Computed values

We ran r2SCAN+rVV10 on CaLa2O2 in I4/mmm and found that its volume-normalized absorption cross section of a small nanosphere in water (400–700 nm) is 31 μm²/μm³ and its volume-normalized absorption cross section of a small nanosphere in water (700–1350 nm) is 24 μm²/μm³.

When Ba2IrPdN in P4/mmm is calculated with r2SCAN+rVV10, the electric field gradient Vzz at Ba is -18.1 ×10²¹ V/m², the EFG asymmetry parameter η at the Ba site is 0.48, the unsigned quadrupole coupling constant (QCC) of Ba is 103 MHz, the position of the highest-frequency peak in the barium NQR spectrum is 53.5 MHz, the electric field gradient Vzz at N is -4.68 ×10²¹ V/m² and the EFG asymmetry parameter η at the N site is 0.00.

When Y2Zn7Al in P-4m2 is calculated with r²SCAN, the bulk modulus B is 86 GPa.

When Th3Sb2F6 in P-62m is calculated with DD-RSH-CAM with spin-orbit coupling, the theoretical difference between the lowest direct and fundamental band gaps (E_dir − Eg) in DD-RSH-CAM is 0.00 eV.

When SrGe7P12 in R-3 is calculated with r²SCAN, the electron density-of-states effective mass is 3.0 m_0, the effective conduction band density of states (300 K) is 1.3e+20 per cm³, the energy offset of the second conduction band from the first is 0.16 eV, the effective hole mass is 0.61 m_0, the density of states effective mass of holes is 1.3 m_0 and the effective density of states in the valence band at 300 K is 3.6e+19 per cm³.

When rhombohedral KNbO3 in R3m (-1% biaxial strain in the (11-20) plane) is calculated with r2SCAN+D3(BJ), the theoretical minimum direct band gap is 3.408 eV.

We ran r²SCAN on YFe2AlC in Cmcm and found that its magnetic moment per atom is 0.00 Bohr magnetons per atom.

When GeNb2O6 in R3m is calculated with r²SCAN, the rms vibrational amplitude of germanium along a single axis at T = 0 K is 0.046 Å, the rms vibrational amplitude of niobium along a single axis at T = 0 K is 0.035 Å and the rms vibrational amplitude of oxygen along a single axis at T = 0 K is 0.060 Å.

We ran r2SCAN and r2SCAN+rVV10 on BaSnS2 in Pm and found that its electronic part of the relative permittivity (εel) is 7.74, its ε_ion is 10.8, its n is 2.78, its optical birefringence is 0.486, its sub-bandgap reflectance is 0.222 and its αe is 18.4 Å³ per formula unit.

When strontium monogermanide in Pnma is calculated with r²SCAN, the electric field gradient Vzz at Sr is 4.31 ×10²¹ V/m², the EFG asymmetry parameter η at the Sr site is 0.06, the unsigned quadrupole coupling constant (QCC) of Sr is 31.8 MHz, the position of the highest-frequency peak in the strontium NQR spectrum is 5.29 MHz, the electric field gradient Vzz at Ge is -12.4 ×10²¹ V/m² and the EFG asymmetry parameter η at the Ge site is 0.63.

When BaLaCl4 in C2/c is calculated with r2SCAN+rVV10, the CIE 1976 lightness is 48, the CIELAB a* is 4, the CIELAB b* is 9 and the C* is 10.

We ran r²SCAN on Hf2ZrNi2Pd2Sb4 in Pm and found that its theoretical electronic band gap is 0.00 eV.

When YCrGa5 in P4/mmm (spins ferromagnetic) is calculated with LDA, the density of states within about 0.4 eV of the Fermi energy is 0.464 states/eV per atom, the spin polarization ratio near the Fermi energy is -12.14 % and the maximum spin magnetic moment on a single atom is 1.929 μB.

We ran rev-vdW-DF2 on HfVSnS6 in P3m1 (spins alternating (10-10) planes) and found that its ρ_calc is 4.802 g/cc and its average nearest-neighbor distance ⟨dNN⟩ is 2.498 Å.

We ran r²SCAN on amorphous LaHfNbTiOx (La:Hf:Nb:Ti = 41:24:18:17) (remark: a learned potential made the glass) and found that its static dielectric constant ε0 is 24.145.

When La2Cu2O2TeS in P4mm is calculated with r²SCAN, the atomic volume is 18.7 Å^3/atom.